r2SCAN gives Co2AlB2 (#65) a shear modulus of 118 GPa and an elastic modulus (E) of 303 GPa.